With DFT-HSE06, we obtain for hexagonal Na3H(CN2) [P6_3/mmc, No. 194] a unit cell volume (14 atoms) of 195.2 Å³ and a volume per atom of 13.94 Å³.